Simulation summary

r2SCAN run on CuHfNiSc (space group F-43m) finished: mean Bader charge (Sc) = 1.53 e, mean Bader charge (Hf) = 1.35 e, mean Bader charge (Ni) = -1.59 e, mean Bader charge (Cu) = -1.29 e
r2SCAN run on Ce3InS6 (space group P2_12_12) finished: mean Bader charge (Ce) = 1.89 e, mean Bader charge (In) = 1.44 e, mean Bader charge (S) = -1.18 e
r2SCAN+rVV10 run on Cl4FFr (space group C2/m) finished: mean Bader charge (Fr) = 0.92 e, mean Bader charge (Cl) = -0.07 e, mean Bader charge (F) = -0.66 e
r2SCAN run on C3Hf4 (space group R-3m) finished: mean Bader charge (Hf) = 1.61 e, mean Bader charge (C) = -2.15 e
r2SCAN run on La7Pd2S2 (space group Imm2) finished: mean Bader charge (La) = 0.97 e, mean Bader charge (Pd) = -1.87 e, mean Bader charge (S) = -1.53 e
r2SCAN run on CaLaPd10 (space group Pmmm) finished: mean Bader charge (Ca) = 1.48 e, mean Bader charge (La) = 1.71 e, mean Bader charge (Pd) = -0.32 e
r2SCAN run on CuGa3Zn (space group P-1) finished: mean Bader charge (Cu) = -0.14 e, mean Bader charge (Zn) = 0.05 e, mean Bader charge (Ga) = 0.03 e
r2SCAN+U run on Ba3CuO9Sb2 (space group Cc) finished: mean Bader charge (Ba) = 1.61 e, mean Bader charge (Cu) = 1.21 e, mean Bader charge (Sb) = 3.01 e, mean Bader charge (O) = -1.34 e